interface between Tl(0001) and anti-CdI2-structured Ta₂C(0001) | r²SCAN+rVV10 | work of separation 2.21 J/m² | work of adhesion (at most twice the metal's surface energy) 0.94 J/m² | contact angle 0 degrees | spacing 2.52 Å